First-principles data

NaLiZrF6 (P312, #149); DFT (PBEsol) (remark: doubtful); hole conductivity effective mass (directional harmonic mean): 6.913 mₑ
Y3ScMg12 (P4/mmm); DFT (r2SCAN); smallest magnesium–magnesium separation d_min: 3.12 angstrom; shortest Sc–Mg bond length: 3.12 angstrom; shortest Y–Mg bond length: 3.25 angstrom
MgCdTeSe (R3m, #160), neodymium atom occupying a cadmium lattice site; r2SCAN+rVV10 with HSE06 band edges (remark: further charges may be stable; 4f levels left out); (+/-) defect level above the top of the valence band: 1.72 eV; (+/-) defect level below the bottom of the conduction band: 0.11 eV
Ba5Er2Al2ZrO13 (P6_3/mmc, #194); DFT (r2SCAN); Δa/a_0 in percent at a ΔV/V_0 of 1%: 0.35; percent change in lattice parameter c per 1% change in volume: 0.30
Ca2MgPt4Si3 (P-4m2); DFT (r2SCAN); bulk modulus K: 124 GPa
BaGdCuFeO5 (P4mm, #99); r2SCAN+U; total magnetic moment per atom: 0.0 μB/atom
Ba4Bi2As (C2/m); r2SCAN+rVV10; magnitude of e²qQ/h at the As site: 50.0 MHz; highest NQR transition frequency for As: 25.0 MHz
Ba2AgGa4Ge3 (P-4m2, #115); DFT (r2SCAN); partial DOS of Ba 5d states at E_F per eV and Ba atom: 0.39; partial DOS of Ag 4d states at E_F per eV and Ag atom: 0.061; partial DOS of Ga 4s states at E_F per eV and Ga atom: 0.11; partial DOS of Ga 4p states at E_F per eV and Ga atom: 0.30; partial DOS of Ge 4s states at E_F per eV and Ge atom: 0.073; partial DOS of Ge 4p states at E_F per eV and Ge atom: 0.24
Nb6NiRu5 (C2/m, #12); DFT (r2SCAN); mean Nb Bader volume: 13.4 Å3; mean Ni Bader volume: 14.0 Å3; mean Ru Bader volume: 18.3 Å3
C8H8S4 (P21/c); r2SCAN+rVV10; ΔE_hull: 143 meV atom⁻¹; E_coh per atom: 4.62 eV per atom; calculated density: 1.64 g/cm3
Ag3RuO4 (P4_122, #91); DFT (r2SCAN); average electron effective mass: 1.80 mₑ
ScTa2Co9 (R-3m, #166); DFT (r2SCAN); plasma energy: 2.66 eV; Fermi velocity v_F (rms): 1.83 ×10⁵ m/s; product of resistivity and mean free path: 15.1 ×10⁻¹⁶ Ω m²; ħω_p,min: 2.42 eV; maximum Drude plasma frequency: 2.78 eV; resistivity–mean free path product along the best axis: 13.8 ×10⁻¹⁶ Ω m²
Ca4Te3I2 (C2/m, #12); r2SCAN+rVV10; energy separation between the two highest valence bands: 0.00 eV
MnNiCu2 (I4/mmm, #139), in the MnPtCu2 lattice; DFT (r2SCAN); lowest zone-centre optic mode frequency (negative when imaginary): 144.6 cm-1
FeSn3 (Cmce, #64); DFT (r2SCAN); electric field gradient V_zz at Fe: -2.75 ×10²¹ V/m²; asymmetry parameter of the electric field gradient at Fe: 0.03
LaSr4 (R-3m, #166); AM05; lowest zone-centre optic mode frequency (negative when imaginary): 67.74 cm-1